Calculated properties

Calculations on CaPt3B in P4mm with r2SCAN meta-GGA yield a volume of the unit cell of 78.53 Å³, a number of atoms in the cell of 5 and a volume per atom of 15.71 Å³.